Simulation summary

r2SCAN+DMFT at 600 K with U = 7.2 eV and a fixed double counting gives Fe<sub>9</sub>Al<sub>13</sub>Ge<sub>2</sub> (space group C2/m, monoclinic) (u: 7.2, double counting: fixed, bands: r2scan, kelvin: 600) a percentage of magnetic-ion-derived states at the poorer edge of the DMFT gap E<sub>g</sub>, reported as 0 if E<sub>g</sub> is zero or set by a wide band of 0.00 %. r2SCAN+DMFT at 600 K with a fixed double counting predicts that SrPdSi (space group P2<sub>1</sub>3, cubic) has a percentage of magnetic-ion-derived states at the poorer edge of the DMFT gap E<sub>g</sub>, reported as 0 if E<sub>g</sub> is zero or set by a wide band of 0.00 %. PBEsol+DMFT at 600 K gives wolframite-type FeNbO<sub>4</sub> a percentage of magnetic-ion-derived states at the poorer edge of the DMFT gap E<sub>g</sub>, reported as 0 if E<sub>g</sub> is zero or set by a wide band of 8 %. PBEsol+DMFT at 600 K with no U on the anions predicts that MgNbO<sub>3</sub> (space group R3c, rhombohedral) (double counting: following, bands: pbesol, kelvin: 600) has a percentage of magnetic-ion-derived states at the poorer edge of the DMFT gap E<sub>g</sub>, reported as 0 if E<sub>g</sub> is zero or set by a wide band of 0.00 %. r2SCAN+DMFT at 600 K with a fixed double counting gives Hf8CoPd9Sn8 (space group F-43m) (double counting: fixed, bands: r2scan, kelvin: 600) a percentage of magnetic-ion-derived states at the poorer edge of the DMFT gap E<sub>g</sub>, reported as 0 if E<sub>g</sub> is zero or set by a wide band of 0.00 %. PBEsol+DMFT at 600 K with a fixed double counting predicts that trigonal TmFe2Te4 (space group P-3m1) (double counting: fixed, bands: pbesol, kelvin: 600) (remark: 4f levels left out; 4f moments left out) has a percentage of magnetic-ion-derived states at the poorer edge of the DMFT gap E<sub>g</sub>, reported as 0 if E<sub>g</sub> is zero or set by a wide band of 0.00 % and an average long-lived magnetic moment of the Fe atoms from DMFT of 2.90 μB. PBEsol+DMFT at 600 K with a fixed double counting predicts that Mn<sub>2</sub>RhPb (space group I-4m2, tetragonal) has a percentage of magnetic-ion-derived states at the poorer edge of the DMFT gap E<sub>g</sub>, reported as 0 if E<sub>g</sub> is zero or set by a wide band of 0.00 % and an average long-lived magnetic moment of the Mn atoms from DMFT of 3.67 μB. r2SCAN+DMFT at 600 K with a fixed double counting predicts that FeCoB (space group Ima2, orthorhombic) (double counting: fixed, bands: r2scan, kelvin: 600) has a percentage of magnetic-ion-derived states at the poorer edge of the DMFT gap E<sub>g</sub>, reported as 0 if E<sub>g</sub> is zero or set by a wide band of 0.00 % and an average long-lived magnetic moment of the Fe atoms from DMFT of 1.17 μB. PBEsol+DMFT at 600 K gives Cu<sub>3</sub>O<sub>4</sub> (space group P2<sub>1</sub>/c, monoclinic) (double counting: following, bands: pbesol, kelvin: 600) a percentage of magnetic-ion-derived states at the poorer edge of the DMFT gap E<sub>g</sub>, reported as 0 if E<sub>g</sub> is zero or set by a wide band of 0.00 %. PBEsol+DMFT at 600 K with a fixed double counting predicts that NiPt<sub>5</sub>Sb (space group P4/mmm, tetragonal) has a percentage of magnetic-ion-derived states at the poorer edge of the DMFT gap E<sub>g</sub>, reported as 0 if E<sub>g</sub> is zero or set by a wide band of 0.00 %. r2SCAN+DMFT at 600 K with a fixed double counting predicts that CsCl-type VRu (double counting: fixed, bands: r2scan, kelvin: 600) has a percentage of magnetic-ion-derived states at the poorer edge of the DMFT gap E<sub>g</sub>, reported as 0 if E<sub>g</sub> is zero or set by a wide band of 0.00 %. PBEsol+DMFT at 600 K with a fixed double counting gives Ti13Mn5Cu6O4 (space group R-3m) (double counting: fixed, bands: pbesol, kelvin: 600) a percentage of magnetic-ion-derived states at the poorer edge of the DMFT gap E<sub>g</sub>, reported as 0 if E<sub>g</sub> is zero or set by a wide band of 0.00 %. r2SCAN+DMFT at 600 K with a fixed double counting gives Fe<sub>5</sub>Co<sub>2</sub>Al<sub>7</sub> (space group C2/m, monoclinic) a percentage of magnetic-ion-derived states at the poorer edge of the DMFT gap E<sub>g</sub>, reported as 0 if E<sub>g</sub> is zero or set by a wide band of 0.00 %. PBEsol+DMFT at 600 K with U = 6.1 eV and a fixed double counting predicts that Fe<sub>2</sub>PdSb<sub>6</sub> (space group Pnnm, orthorhombic) (u: 6.1, double counting: fixed, kelvin: 600) has a percentage of magnetic-ion-derived states at the poorer edge of the DMFT gap E<sub>g</sub>, reported as 0 if E<sub>g</sub> is zero or set by a wide band of 0.00 %. r2SCAN+DMFT at 600 K with a fixed double counting predicts that TaMn2B4 (space group Immm) (double counting: fixed, bands: r2scan, kelvin: 600) has a percentage of magnetic-ion-derived states at the poorer edge of the DMFT gap E<sub>g</sub>, reported as 0 if E<sub>g</sub> is zero or set by a wide band of 0.00 %. r2SCAN+DMFT at 600 K with a fixed double counting predicts that Mn<sub>3</sub>NiSi<sub>4</sub> (space group P2<sub>1</sub>, monoclinic) (double counting: fixed, bands: r2scan, kelvin: 600) has a percentage of magnetic-ion-derived states at the poorer edge of the DMFT gap E<sub>g</sub>, reported as 0 if E<sub>g</sub> is zero or set by a wide band of 0.00 %. PBEsol+DMFT at 600 K with a fixed double counting predicts that Ti<sub>2</sub>Fe<sub>4</sub>GeSb (space group P4/mmm, tetragonal) (double counting: fixed, bands: pbesol, kelvin: 600) has a percentage of magnetic-ion-derived states at the poorer edge of the DMFT gap E<sub>g</sub>, reported as 0 if E<sub>g</sub> is zero or set by a wide band of 0.00 %. r2SCAN+DMFT at 600 K with a fixed double counting gives Fe5Rh8Si3 (space group Pm-3m) (double counting: fixed, bands: r2scan, kelvin: 600) a percentage of magnetic-ion-derived states at the poorer edge of the DMFT gap E<sub>g</sub>, reported as 0 if E<sub>g</sub> is zero or set by a wide band of 0.00 % and an average long-lived magnetic moment of the Fe atoms from DMFT of 2.82 μB. PBEsol+DMFT at 600 K predicts that Ti<sub>4</sub>GeN<sub>3</sub> (space group P6<sub>3</sub>/mmc, hexagonal) has a percentage of magnetic-ion-derived states at the poorer edge of the DMFT gap E<sub>g</sub>, reported as 0 if E<sub>g</sub> is zero or set by a wide band of 0.00 %. r2SCAN+DMFT at 600 K with U = 1 eV, J = 0.2 eV and a fixed double counting predicts that orthorhombic TiNiSi (u: 1.0, j: 0.2, double counting: fixed, bands: r2scan, kelvin: 600) has a percentage of magnetic-ion-derived states at the poorer edge of the DMFT gap E<sub>g</sub>, reported as 0 if E<sub>g</sub> is zero or set by a wide band of 0.00 %. PBEsol+DMFT at 600 K predicts that ZrMo<sub>3</sub>N<sub>4</sub> (space group Pm-3m, cubic) has a percentage of magnetic-ion-derived states at the poorer edge of the DMFT gap E<sub>g</sub>, reported as 0 if E<sub>g</sub> is zero or set by a wide band of 0.00 %. r2SCAN+DMFT at 600 K with a fixed double counting gives Li4Hf2TiS6 (space group P21/m) (double counting: fixed, bands: r2scan, kelvin: 600) a percentage of magnetic-ion-derived states at the poorer edge of the DMFT gap E<sub>g</sub>, reported as 0 if E<sub>g</sub> is zero or set by a wide band of 0.00 %. PBEsol+DMFT at 600 K with a fixed double counting predicts that Co<sub>4</sub>Pd (space group I4/m, tetragonal) (double counting: fixed, bands: pbesol, kelvin: 600) has a percentage of magnetic-ion-derived states at the poorer edge of the DMFT gap E<sub>g</sub>, reported as 0 if E<sub>g</sub> is zero or set by a wide band of 0.00 %. PBEsol+DMFT at 600 K with a fixed double counting gives FeNi<sub>3</sub>Al<sub>4</sub> (space group Im-3m, cubic) (double counting: fixed, kelvin: 600) a percentage of magnetic-ion-derived states at the poorer edge of the DMFT gap E<sub>g</sub>, reported as 0 if E<sub>g</sub> is zero or set by a wide band of 0.00 %. r2SCAN+DMFT at 600 K with J = 0.6 eV and a fixed double counting gives MnCo<sub>4</sub>Al<sub>3</sub> (space group Pmmm, orthorhombic) (j: 0.6, double counting: fixed, bands: r2scan, kelvin: 600) a percentage of magnetic-ion-derived states at the poorer edge of the DMFT gap E<sub>g</sub>, reported as 0 if E<sub>g</sub> is zero or set by a wide band of 0.00 %. r2SCAN+DMFT at 600 K with a fixed double counting gives Ni3Mo8N12 (space group C2/m) a percentage of magnetic-ion-derived states at the poorer edge of the DMFT gap E<sub>g</sub>, reported as 0 if E<sub>g</sub> is zero or set by a wide band of 0.00 %. r2SCAN+DMFT at 600 K with a fixed double counting gives Y<sub>12</sub>MnCo<sub>4</sub>Pb (space group Immm, orthorhombic) (double counting: fixed, bands: r2scan, kelvin: 600) a percentage of magnetic-ion-derived states at the poorer edge of the DMFT gap E<sub>g</sub>, reported as 0 if E<sub>g</sub> is zero or set by a wide band of 0.00 %. PBEsol+DMFT at 600 K with a fixed double counting predicts that ScFe6Ga6 (space group Immm) has a percentage of magnetic-ion-derived states at the poorer edge of the DMFT gap E<sub>g</sub>, reported as 0 if E<sub>g</sub> is zero or set by a wide band of 0.00 %. r2SCAN+DMFT at 600 K with a fixed double counting predicts that MnVWTe<sub>6</sub> (space group P3m1, trigonal) (double counting: fixed, bands: r2scan, kelvin: 600) has a percentage of magnetic-ion-derived states at the poorer edge of the DMFT gap E<sub>g</sub>, reported as 0 if E<sub>g</sub> is zero or set by a wide band of 0.00 %. PBEsol+DMFT at 600 K with a fixed double counting gives Ho<sub>3</sub>Ru<sub>3</sub>InGa<sub>8</sub> (space group Pm-3m, cubic) (remark: 4f levels left out) a percentage of magnetic-ion-derived states at the poorer edge of the DMFT gap E<sub>g</sub>, reported as 0 if E<sub>g</sub> is zero or set by a wide band of 0.00 %. PBEsol+DMFT at 600 K with a fixed double counting gives Ni<sub>2</sub>Pd<sub>6</sub>B (space group Pmmm, orthorhombic) (double counting: fixed, bands: pbesol, kelvin: 600) a percentage of magnetic-ion-derived states at the poorer edge of the DMFT gap E<sub>g</sub>, reported as 0 if E<sub>g</sub> is zero or set by a wide band of 0.00 %. r2SCAN+DMFT at 600 K predicts that Sr<sub>7</sub>Ni<sub>2</sub>Pd<sub>15</sub> (space group P-3m1, trigonal) (double counting: following, bands: r2scan, kelvin: 600) has a percentage of magnetic-ion-derived states at the poorer edge of the DMFT gap E<sub>g</sub>, reported as 0 if E<sub>g</sub> is zero or set by a wide band of 0.00 %.